{"compound": "Y2Ag3SnSe6", "space_group": "C2/m", "method": "r2SCAN meta-GGA", "color coordinate L*": 62, "a*": 0.00, "colour coordinate b*": -5, "C*": 5}
{"compound": "Ba8PdZn2", "space_group": "C2/m", "method": "r2SCAN meta-GGA", "calculated band gap Eg [eV]": 0.00}
{"compound": "Ir2NiSi", "space_group": "I4/mcm", "method": "r2SCAN meta-GGA", "C11 [GPa]": 445, "C12 [GPa]": 194, "C13 [GPa]": 185, "C33 [GPa]": 470, "C44 [GPa]": 76.8, "C66 [GPa]": 140}
{"compound": "In2SnBi2", "space_group": "C2/m", "method": "r2SCAN+rVV10", "C11 [GPa]": 64.6, "C12 [GPa]": 44.5, "C13 [GPa]": 26.1, "C22 [GPa]": 62.2, "C23 [GPa]": 27.0, "C33 [GPa]": 98.1}
{"compound": "TaAu4", "space_group": "C2/m", "method": "r2SCAN meta-GGA", "bulk modulus K [GPa]": 183}
{"compound": "BaNiC2", "space_group": "Amm2", "method": "r2SCAN meta-GGA", "shear modulus G [GPa]": 58.1, "E [GPa]": 145, "Poisson's ratio": 0.25, "theoretical density [g cm⁻³]": 5.80, "B [GPa]": 94.3, "universal anisotropic index": 0.45}
{"compound": "VNi2Cu", "space_group": "P4/mmm", "method": "r2SCAN meta-GGA", "E_form [eV per atom]": -0.08}
{"compound": "Ca2Sn3O8", "space_group": "C2/m", "system": "119Sn Mössbauer spectrum", "method": "r2SCAN meta-GGA", "average isomer shift relative to CaSnO3 or SnO2 [mm/s]": 0.22}
{"compound": "CsRb5Br6", "space_group": "C2/m", "method": "r2SCAN with spin–orbit coupling", "valence-band spin splitting Δv [meV]": 0.00, "k-linear spin-splitting coefficient of the valence band [eV Å]": 0.00, "spin splitting ΔCB [meV]": 0.00, "spin-splitting parameter α of the conduction band [eV Å]": 0.00}
{"compound": "cubic TbHg (111)/orthorhombic Ga (100) interface", "method": "r2SCAN+rVV10", "ideal work of separation [J m-2]": 2.22, "minimum interfacial distance [Å]": 2.90, "Φ(TbHg) − Φ(Ga) [eV]": -1.76}
{"compound": "PdS2Br6", "space_group": "P-1", "method": "r2SCAN+rVV10", "remark": "doubtful: it includes the strain energy of another functional's geometry", "E_form [eV per atom]": -0.39}
{"compound": "RbNa2PuI6", "space_group": "R3", "method": "r2SCAN+U", "spin splitting between the valence band edges [eV]": 0.36, "opposite-spin conduction band edge above the CBM [eV]": 1.76}
{"compound": "Na3NbS2Se2", "space_group": "Fmm2", "method": "HSE06 hybrid DFT", "lattice parameter along the a axis [Å]": 9.507, "unit-cell parameter b [Å]": 11.06, "lattice constant c [Å]": 7.577}
{"compound": "C6H18Cl2O6P2Pd", "space_group": "Cc", "method": "r2SCAN with spin–orbit coupling", "valence-band spin splitting Δv [meV]": 3, "spin splitting ΔCB [meV]": 1}
{"compound": "Rb2AgBiCl6", "space_group": "Fm-3m", "method": "DFT-LDA", "remark": "doubtful: it includes the strain energy of another functional's geometry", "E_form [eV per atom]": -1.44}
{"compound": "Rb4Ce3NpS8", "space_group": "R-3m", "method": "r2SCAN+rVV10", "me* (DOS) [m0]": 0.55, "effective conduction band density of states (300 K) [per cm³]": 1e+19, "E(next same-spin CB) − E(lowest CB) [eV]": 0.02, "separation between Ec↑ and Ec↓ [eV]": 0.26, "DOS effective mass m*_DOS (holes) [m0]": 22, "valence band effective density of states Nv at room temperature [per cm³]": 2.6e+21}
{"compound": "CdGaICl4", "space_group": "C2/m", "method": "r2SCAN+rVV10", "shortest Ga–Cl bond length [Å]": 2.13, "shortest Cd–Cl bond length [Å]": 2.61, "shortest Cd–I bond length [Å]": 2.82}
{"compound": "Ti3MoCu2", "space_group": "P-3m1", "method": "EAM (force field)", "cell volume per atom [Å^3/atom]": 15.7}
{"compound": "ordered Cd0.75Zn0.25Te", "space_group": "P-43m", "method": "r2SCAN+rVV10", "theoretical density [g cm⁻³]": 5.77, "energy relative to competing phases [meV atom⁻¹]": 8, "atomization energy per atom [eV per atom]": 2.47}
{"compound": "BaSn2Bi3", "space_group": "Pmmn", "method": "r2SCAN+rVV10", "average QTAIM atomic volume of Ba [Å^3]": 27.9, "average QTAIM atomic volume of Sn [Å^3]": 33.0, "average QTAIM atomic volume of Bi [Å^3]": 37.7}
{"compound": "PdTe2", "space_group": "C2/m", "method": "r2SCAN+rVV10", "ρλ along the worst axis [×10⁻¹⁶ Ω m²]": 27.2}
{"compound": "MnGe", "space_group": "P6/mmm", "method": "r2SCAN+DMFT at 600 K with a fixed double counting", "magnetic-ion contribution to the states at the poorer edge of the DMFT gap (0 if there is no gap or a wide band sets it) [%]": 0.00}
{"compound": "Rb3Eu(PO4)2", "space_group": "P-3m1", "method": "r2SCAN shifted to the HSE06 gap", "refractive index at 589 nm (E ⊥ c)": 1.73, "c-axis refractive index at 589 nm": 1.72}
{"compound": "In2ZrF6", "space_group": "P-3m1", "system": "(0001)-plane biaxial strain: -1.2%", "method": "optB88-vdW", "calculated band gap Eg [eV]": 3.74}